Formula & Symmetry & Functional & Result \\
\hline
orthorhombic CrOBr & Pmmn & r2SCAN meta-GGA & volume of the unit cell (Z = 2) 108.3 Å³ \\
Ni30OsSi9 & I4/m & r2SCAN meta-GGA & unit-cell volume 841.6 Å³; number of formula units Z 2; volume per atom 10.52 Å³ \\
hexagonal Nb$_{4}$WC$_{2}$N$_{3}$ & P-6m2 & AM05 & volume of the unit cell 106.3 Å³; number of formula units Z 1 \\
KAlS2 & C2/c & r2SCAN+rVV10 & unit cell volume 413.8 Å³; number of atoms in the cell 16 \\
tetragonal Pd$_{12}$CuAu$_{3}$ & P4/mmm & r2SCAN meta-GGA & volume of the conventional unit cell (Z = 1) 243.4 Å³ \\
orthorhombic Na$_{2}$SnI$_{4}$ & Cmmm & SCAN+rVV10 & conventional cell volume (Z = 2) 515.6 Å³ \\
tetragonal ZrSnTe & P4/nmm & MS0 & cell volume (6 atoms) 143.8 Å³ \\
BiSbSeTe2 & R3m & PET-MAD-S 1.6+D3(BJ) (machine-learned potential) & unit cell volume (hexagonal axes) 475.8 Å³; number of formula units Z 3 \\
triclinic Ti$_{4}$O$_{7}$ & P1 & r2SCAN+U & cell volume V 236.5 Å³; number of atoms in the cell 22 \\
rhombohedral Ga$_{3}$Al$_{2}$P$_{3}$Sb$_{2}$ & R3m & DFT (PBEsol) & cell volume (hexagonal axes) 704.3 Å³; number of formula units Z 3 \\
orthorhombic Ir$_{4}$Si$_{3}$ & Pnma & r2SCAN meta-GGA & cell volume V (Z = 4) 390.9 Å³ \\
PaReAl2 & P21/m & r2SCAN meta-GGA & unit cell volume (8 atoms) 149.8 Å³ \\
orthorhombic TaPd$_{3}$ & Fmmm & r2SCAN meta-GGA & volume of the unit cell (16 atoms) 242.9 Å³ \\
rhombohedral Be$_{3}$HgZn$_{3}$S$_{7}$ & R3m & r2SCAN meta-GGA & unit cell volume (hexagonal axes, Z = 3) 760.3 Å³; volume per atom 18.10 Å³ \\
Rb2Li5B7O14 & Ama2 & r2SCAN meta-GGA & unit cell volume 1222 Å³; number of atoms in the cell 112 \\
rhombohedral ZrV$_{2}$C$_{2}$ & R-3m & DFT (PBEsol) & conventional cell volume (hexagonal axes, 15 atoms) 173.3 Å³ \\